Calculated properties

crystal & space group & system & method & result \\
\hline
ZrC$_{0.5}$N$_{0.5}$ & Fm-3m & chemically disordered alloy & r²SCAN & ⟨d$_{NN}$(Zr–C)⟩ 2.32 Å; ⟨d$_{NN}$(Zr–N)⟩ 2.33 Å \\
FeSi$_{0.233}$Ti$_{0.767}$ & Pm-3m & chemically disordered alloy & r²SCAN & ⟨d$_{NN}$(Fe–Si)⟩ 2.48 Å; ⟨d$_{NN}$(Fe–Ti)⟩ 2.51 Å \\
Sb$_2$S$_{1.5}$Se$_{1.5}$ & Pnma & chemically disordered alloy & r2SCAN+rVV10 & ⟨d$_{NN}$(Sb–S)⟩ 2.58 Å; ⟨d$_{NN}$(Sb–Se)⟩ 2.70 Å \\